Calculated properties

r2SCAN gives TlV on amorphous HfO2 (remark: a learned potential made the glass; this method failed a lab check: effective work function on HfO₂) an effective work function of 3.920 eV. r2SCAN+rVV10 gives lanthanum monoxide in Fddd, #70 an averaged La self-IFC of 150 N/m and an averaged O self-IFC of 105 N/m. r2SCAN+rVV10 gives C₁₀H₁₂N₄O₅S₂Zn in C2/c, #15 a shortest C–S distance of 1.73 Å and a shortest Zn–O distance of 1.98 Å. r2SCAN predicts that Hf2Fe3Ge in P63/mmc has a density of states at the Fermi energy of 0.36 per eV per atom. r2SCAN+rVV10 with HSE06 band edges gives an As(Se) center in TiCuPSe₅ in P1̄, #2 (2i site at (0.09, 0.08, 0.29), under the growth conditions most favorable for the defect) (remark: further charges may be stable) a formation energy with the Fermi level at midgap of 0.67 eV. r2SCAN+rVV10 with HSE06 band edges gives P6/mmm LaGa2(0001) on P-3m1 HfS2(0001) (remark: this method failed a lab check: a barrier's change between two metals on one substrate) a Schottky barrier Φn of 0.23 eV and a Schottky barrier Φp of 1.61 eV. AM05 gives In₅Pt₂Hf₄ in P2/m, #10 (remark: doubtful: it includes the strain energy of another functional's geometry) an E_form of -0.49 eV per atom. r2SCAN predicts that Zn₃Ag in P6̄m2, #187 has a bare Drude plasma energy of 8.24 eV, a lowest principal unscreened plasma frequency of 8.18 eV, an energy of the lowest plasmon mode of 10.38 eV, a localised surface plasmon Q factor (−ε1/ε2) for 633 nm light of 0.62, an opaque-surface solar absorptance α_sol of 22 % and a T_lum (film thickness 10 nm) of 15 %. HSE06 gives interstitial Na in beta-Ga2O3 in C2/m a donor level (+1/0) above Ev of 4.18 eV and a donor level (+1/0) below Ec of 0.03 eV. HSE06 gives the Hᵢ–Cl(Se) pair in zinc-blende ZnSe (remark: Cl_Se–H_i(+2) is lower with its parts further apart; shallow levels aren't counted) a highest thermodynamically stable charge state of 2 e. r2SCAN with HSE06 band edges gives Ca on Ge's site in CaGeSiO5 in C2/c an unpaired electron count at charge -1 of 1 and an unpaired electron count at charge -2 of 0.00. BLYP gives Rh₂HfSc in Fm3̄m, #225 an average DOS within approximately ±0.4 eV of the Fermi level of 0.711 states/eV per atom. r2SCAN with HSE06 band edges predicts that a V(Ag) center in HfAg₃F₇ in Cm, #8 (at (0.01, 0.21, 0.6) on the 4b Wyckoff position) (remark: further charges may be stable) has a ZPL of the conduction-band-to-defect transition (initial charge state 0) of 1.53 eV, a Franck–Condon relaxation energy on electron trapping by the 0 charge state of 1.46 eV, a mean energy of the phonons coupled to electron capture by a center of charge 0 of 44 meV and a classical nonradiative multiphonon (NMP) barrier for electron capture in charge state 0 of 0.00 eV. HSE06 + spin-orbit coupling predicts that free holes in Ca₂SrSbN in P4/mmm, #123 has a Seebeck coefficient at 600 K and a carrier concentration of 1e+18 cm⁻³ of 475 μV K⁻¹, a Seebeck coefficient at 600 K and a carrier concentration of 1e+19 cm⁻³ of 280 μV K⁻¹ and a Seebeck coefficient at 600 K and a carrier concentration of 1e+20 cm⁻³ of 115 μV K⁻¹. r2SCAN predicts that NiCo₆Ti₅ in C2/m, #12 has a lattice parameter along the a axis of 7.393 Å, a b of 11.88 Å and a unit-cell parameter c of 3.987 Å. r2SCAN+rVV10 predicts that GaScBa₂Se₅ in Cmc2₁, #36 (T/K = 600) has a κL along a of 1.8 W/(m·K), a lattice thermal conductivity κl in the b direction of 0.56 W/(m·K) and a c-axis lattice thermal conductivity of 0.74 W/(m·K).